PBEsol gives Br₂Cl₄CsRbRh (space group #119) a lowest optical phonon frequency at Γ (imaginary shown as negative) of 40.54 cm⁻¹.
r2SCAN gives ordered InP₀.₇₅Sb₀.₂₅ (space group #160) a lowest optical phonon frequency at Γ (imaginary shown as negative) of 33.22 cm⁻¹.